Calculated properties

Calculations on tetragonal SnLa₆Sb (space group No. 123) with r²SCAN yield a field gradient Vzz (Sn) of 0.32 ×10²¹ V/m², a field gradient's asymmetry (Sn) of 0.00, a field gradient Vzz (Sb) of -0.74 ×10²¹ V/m², a field gradient's asymmetry (Sb) of 0.00, a quadrupole coupling size (Sb) of 9.73 MHz and a highest NQR line (Sb) of 2.92 MHz.
Calculations on monoclinic HfAg₂Te₃ (space group No. 11) with r2SCAN+rVV10 yield a field gradient Vzz (Hf) of 8.06 ×10²¹ V/m², a field gradient's asymmetry (Hf) of 0.86, a quadrupole coupling size (Hf) of 657 MHz and a highest NQR line (Hf) of 130 MHz.
With r2SCAN+rVV10, we obtain for rhombohedral Li₃TeSe₃Cl (space group No. 160) a field gradient Vzz (Se) of 52.6 ×10²¹ V/m², a field gradient's asymmetry (Se) of 0.02, a field gradient Vzz (Cl) of -2.25 ×10²¹ V/m², a field gradient's asymmetry (Cl) of 0.00, a quadrupole coupling size (Cl) of 4.44 MHz and a highest NQR line (Cl) of 2.22 MHz.
With r²SCAN, we obtain for Rh8Sn (space group I4/mmm) a field gradient Vzz (Sn) of 1.94 ×10²¹ V/m² and a field gradient's asymmetry (Sn) of 0.00.
With r²SCAN, we obtain for cubic Pd₃SrO₄ (space group No. 223) a field gradient Vzz (Sr) of 0.00 ×10²¹ V/m², a field gradient Vzz (O) of -14.4 ×10²¹ V/m², a field gradient's asymmetry (O) of 0.00, a quadrupole coupling size (O) of 8.94 MHz and a highest NQR line (O) of 2.68 MHz.
Calculations on Ba2SeS (space group I41/amd) with r2SCAN+rVV10 yield a field gradient Vzz (S) of -0.60 ×10²¹ V/m², a field gradient's asymmetry (S) of 0.00, a quadrupole coupling size (S) of 1.01 MHz and a highest NQR line (S) of 0.505 MHz.
Calculations on Ti7TaN8 (space group Fm-3m) with r²SCAN yield a field gradient Vzz (Ta) of 0.00 ×10²¹ V/m².
Calculations on RhBO3 (space group R-3c) with r²SCAN yield a field gradient Vzz (O) of -12.0 ×10²¹ V/m², a field gradient's asymmetry (O) of 0.14, a quadrupole coupling size (O) of 7.46 MHz and a highest NQR line (O) of 2.23 MHz.
With r2SCAN+rVV10, we obtain for triclinic ZnCl₆ (space group No. 2) a field gradient Vzz (Zn) of 6.49 ×10²¹ V/m², a field gradient's asymmetry (Zn) of 0.20, a quadrupole coupling size (Zn) of 19.2 MHz and a highest NQR line (Zn) of 5.70 MHz.
With r²SCAN, we obtain for tetragonal Sn₂CuHf (space group No. 129) a field gradient Vzz (Hf) of -7.26 ×10²¹ V/m², a field gradient's asymmetry (Hf) of 0.00, a quadrupole coupling size (Hf) of 592 MHz, a highest NQR line (Hf) of 127 MHz, a field gradient Vzz (Cu) of -0.12 ×10²¹ V/m² and a field gradient's asymmetry (Cu) of 0.00.
With r²SCAN, we obtain for cubic W₄AlS₈ (space group No. 216) a field gradient Vzz (Al) of 0.00 ×10²¹ V/m², a field gradient Vzz (W) of 0.96 ×10²¹ V/m² and a field gradient's asymmetry (W) of 0.00.
Calculations on orthorhombic V₂Cr₂InTe₈ (space group No. 44) with r2SCAN+rVV10 yield a field gradient Vzz (In) of -0.91 ×10²¹ V/m², a field gradient's asymmetry (In) of 0.05, a quadrupole coupling size (In) of 16.9 MHz, a highest NQR line (In) of 2.82 MHz, a field gradient Vzz (Cr) of 1.19 ×10²¹ V/m² and a field gradient's asymmetry (Cr) of 0.40.
Calculations on orthorhombic Sc₃BC₃ (space group No. 63) with r²SCAN yield a field gradient Vzz (B) of -3.30 ×10²¹ V/m², a field gradient's asymmetry (B) of 0.03, a quadrupole coupling size (B) of 3.24 MHz and a highest NQR line (B) of 1.62 MHz.
With r²SCAN, we obtain for Sr2Pd4GaSn3 (space group P-4m2) a field gradient Vzz (Sr) of 0.74 ×10²¹ V/m², a field gradient's asymmetry (Sr) of 0.10, a quadrupole coupling size (Sr) of 5.44 MHz, a highest NQR line (Sr) of 0.906 MHz, a field gradient Vzz (Ga) of -1.54 ×10²¹ V/m² and a field gradient's asymmetry (Ga) of 0.00.
Calculations on rhombohedral Sc₂CuSbO₆ (space group No. 146) with r²SCAN yield a field gradient Vzz (Cu) of 11.3 ×10²¹ V/m², a field gradient's asymmetry (Cu) of 0.00, a quadrupole coupling size (Cu) of 60.2 MHz, a highest NQR line (Cu) of 30.1 MHz, a field gradient Vzz (Sb) of 2.48 ×10²¹ V/m² and a field gradient's asymmetry (Sb) of 0.00.
With r²SCAN, we obtain for monoclinic Sn₃InPt₂Ba₂ (space group No. 8) a field gradient Vzz (In) of 8.42 ×10²¹ V/m², a field gradient's asymmetry (In) of 0.02, a quadrupole coupling size (In) of 157 MHz and a highest NQR line (In) of 26.2 MHz.
Calculations on tetragonal AlSc₄Ge₇ (space group No. 119) with r²SCAN yield a field gradient Vzz (Al) of -0.24 ×10²¹ V/m², a field gradient's asymmetry (Al) of 0.00, a quadrupole coupling size (Al) of 0.867 MHz and a highest NQR line (Al) of 0.260 MHz.
With r²SCAN, we obtain for tetragonal RuMnV₄ (space group No. 123) a field gradient Vzz (Mn) of -1.56 ×10²¹ V/m², a field gradient's asymmetry (Mn) of 0.00, a quadrupole coupling size (Mn) of 12.5 MHz, a highest NQR line (Mn) of 3.74 MHz, a field gradient Vzz (Ru) of -2.96 ×10²¹ V/m² and a field gradient's asymmetry (Ru) of 0.00.
Calculations on KPbLaCl6 (space group P42nm) with r2SCAN+rVV10 yield a field gradient Vzz (K) of 0.72 ×10²¹ V/m², a field gradient's asymmetry (K) of 0.38, a quadrupole coupling size (K) of 1.05 MHz, a highest NQR line (K) of 0.537 MHz, a field gradient Vzz (Pb) of 4.04 ×10²¹ V/m² and a field gradient's asymmetry (Pb) of 0.91.
With r2SCAN+rVV10, we obtain for hexagonal RuY₆Sb₂ (space group No. 189) a field gradient Vzz (Ru) of 7.04 ×10²¹ V/m², a quadrupole coupling size (Ru) of 78.3 MHz and a highest NQR line (Ru) of 23.5 MHz.
Calculations on 6H-perovskite Ru₂BiBa₃O₉ with r²SCAN yield a field gradient Vzz (Bi) of 4.75 ×10²¹ V/m², a field gradient's asymmetry (Bi) of 0.92, a quadrupole coupling size (Bi) of 48.5 MHz, a highest NQR line (Bi) of 7.50 MHz, a field gradient Vzz (Ru) of -9.73 ×10²¹ V/m² and a field gradient's asymmetry (Ru) of 0.12.
Calculations on monoclinic SnPuRbS₃ (space group No. 11) with r2SCAN+rVV10 yield a field gradient Vzz (Rb) of -4.87 ×10²¹ V/m², a field gradient's asymmetry (Rb) of 0.18, a quadrupole coupling size (Rb) of 15.7 MHz, a highest NQR line (Rb) of 7.90 MHz, a field gradient Vzz (Sn) of -13.8 ×10²¹ V/m² and a field gradient's asymmetry (Sn) of 0.02.
Calculations on CrPdPt2 (space group P4/mmm) with r²SCAN yield a field gradient Vzz (Pd) of -3.03 ×10²¹ V/m², a field gradient's asymmetry (Pd) of 0.00, a quadrupole coupling size (Pd) of 48.3 MHz and a highest NQR line (Pd) of 14.5 MHz.
With r2SCAN+rVV10, we obtain for C10H14Cl2F5N3Ti (space group C2/c) a field gradient Vzz (Ti) of -3.03 ×10²¹ V/m², a field gradient's asymmetry (Ti) of 0.64, a quadrupole coupling size (Ti) of 18.1 MHz, a highest NQR line (Ti) of 3.71 MHz, a field gradient Vzz (Cl) of 6.58 ×10²¹ V/m² and a field gradient's asymmetry (Cl) of 0.23.